First-principles data

Crystal & Symmetry & Theory & Remark & Result \\
\hline
Ir₂Ta & Pnma, No. 62 & DFT (r2SCAN) & - & unit cell volume 183.4 Å³; number of formula units Z 4; volume per atom 15.29 Å³ \\
BaCaHf₂O₆ & Fm3̄m, No. 225 & r²SCAN+rVV10 & - & unit cell volume 559.9 Å³; number of formula units Z 4 \\
Pd₅Au & P4/mmm, No. 123 & vdW-DF-cx & - & unit cell volume (Z = 1) 90.48 Å³; volume per atom 15.08 Å³ \\
Pd₈Zn₃ & C2/m, No. 12 & PET-OMAD-S (machine-learned potential) & - & unit cell volume 311.7 Å³; number of formula units Z 2; volume per atom 14.17 Å³ \\
Ni₂AgAl & Fmmm, No. 69 & EAM (force field) & doubtful: it relaxed to a cell whose proportions differ from the given one's by over 8% & unit cell volume 230.4 Å³; number of formula units Z 4; volume per atom 14.40 Å³ \\
α-aluminium fluoride & R3̄c, No. 167 & r²SCAN+rVV10 & - & unit cell volume (hexagonal axes) 249.6 Å³; number of atoms in the cell 24; volume per atom 10.40 Å³ \\
La4Pd5In & P4/mmm & hybrid DFT (HSE06) & - & unit cell volume 234.5 Å³; number of formula units Z 1; volume per atom 23.45 Å³ \\
Ag₃AuZn₆ & P2₁/m, No. 11 & DFT (r2SCAN) & - & unit cell volume (20 atoms) 306.4 Å³; volume per atom 15.32 Å³ \\
Ir3CoAl6 & P3m1 & AM05 & - & unit cell volume 149.3 Å³; number of atoms in the cell 10 \\
1T-niobium ditelluride & P3̄m1, No. 164 & r²SCAN+rVV10 & - & unit cell volume (3 atoms) 81.36 Å³ \\
Sc2Rh5BeB2 & P4/mbm & DFT (r2SCAN) & - & unit cell volume 250.0 Å³; number of formula units Z 2 \\
CoIr3Sn4 & R3 & DFT (PBEsol) & - & unit cell volume (hexagonal axes) 401.9 Å³; number of formula units Z 3; volume per atom 16.75 Å³ \\
rocksalt rubidium fluoride & - & DFT (PBEsol) & - & unit cell volume 176.2 Å³; number of atoms in the cell 8 \\
PbSi₃CGe₃ & Pmm2, No. 25 & GFN1-xTB (tight binding) & - & unit cell volume 171.1 Å³; number of atoms in the cell 8 \\
SrZrO3 & R-3c & DFT (r2SCAN) & - & unit cell volume (hexagonal axes) 418.4 Å³; number of formula units Z 6 \\
Y₃GeN₂ & P6₃/mmc, No. 194 & DFT (LDA) & - & unit cell volume 201.5 Å³; number of formula units Z 2 \\
Sb₂Sn₂O₇ & Fd3̄m, No. 227 & MACE-MPA-0 (machine-learned potential) & - & unit cell volume (88 atoms) 1196 Å³ \\
1:2 ordered perovskite barium magnesium niobate & - & DFT (r2SCAN) & - & unit cell volume (Z = 1) 205.8 Å³ \\
V4SbTe8 & F-43m & r²SCAN+rVV10 & - & unit cell volume (52 atoms) 1455 Å³; volume per atom 27.98 Å³ \\
Cd₄SnTe₅ & R3m, No. 160 & r²SCANh+SOC & - & unit cell volume (hexagonal axes) 1110 Å³; number of formula units Z 3 \\
Zn₅Cd₃S₂Se₄Te₂ & Cm, No. 8 & Stillinger-Weber (force field) & - & unit cell volume 807.7 Å³; number of formula units Z 2 \\
KGaGeS₄ & C2, No. 5 & r²SCAN+rVV10 & - & unit cell volume 794.6 Å³; number of formula units Z 4; volume per atom 28.38 Å³ \\
ScIrFeGa & F-43m & BEEF-vdW & - & unit cell volume (16 atoms) 235.2 Å³ \\
YRu₂O₆ & P3̄1m, No. 162 & DFT (r2SCAN) & - & unit cell volume 111.2 Å³; number of atoms in the cell 9 \\
Sn₂SO₅ & P4̄2₁c, No. 114 & DFT (PBEsol) & - & unit cell volume (Z = 8) 1080 Å³ \\
Th₂CN & R3̄m, No. 166 & DFT (PBEsol) & - & unit cell volume (hexagonal axes, 12 atoms) 214.9 Å³; volume per atom 17.91 Å³ \\
CrBiS₂ & R3̄m, No. 166 & SevenNet-l3i5 (machine-learned potential) & - & unit cell volume (hexagonal axes) 261.1 Å³; number of formula units Z 3 \\
FeBr3 & R-3 & DFT (LDA) & not the ground state & unit cell volume (hexagonal axes, Z = 6) 601.4 Å³ \\
Ca₃PuN₄ & P2/c, No. 13 & DFT (r2SCAN) & - & unit cell volume (Z = 2) 233.6 Å³ \\
In₆GaAs₆Sb & R3m, No. 160 & BEEF-vdW & - & unit cell volume (hexagonal axes) 1277 Å³; number of formula units Z 3; volume per atom 30.40 Å³ \\
TiP₃TeO₁₂ & R3c, No. 161 & DFT (r2SCAN) & - & unit cell volume (hexagonal axes) 1427 Å³; number of formula units Z 6 \\
bismuth telluride (Bi₂Te₃) & Pnma, No. 62 & r²SCAN+rVV10 & - & unit cell volume 703.8 Å³; number of formula units Z 4 \\